According to PET-OMAD-S (machine-learned potential), Mg1 O4 S1 [Cmcm] has a Voigt–Reuss–Hill shear modulus of 51.87 GPa, a VRH Young's modulus of 124.7 GPa, a VRH Poisson's ratio of 0.202, a longitudinal wave velocity of the polycrystalline aggregate of 6.811 km s⁻¹, a polycrystalline transverse sound velocity of 4.161 km s⁻¹ and a ΘD (elastic) of 612.9 K.

According to revM06, Te substituting for Br (2-fold site) in Rb2NaScBr6 [I4/m] (1 in 30) (remark: doubtful) has a theoretical max. energy gap near EF of 2.920 eV.